{"formula": "monoclinic HfO2", "sg": "P21/c", "case": "Ba on Hf's site next to Sc on Hf's site", "xc": "HSE06", "remark": "shallow levels aren't counted", "lowest stable charge [e]": -3}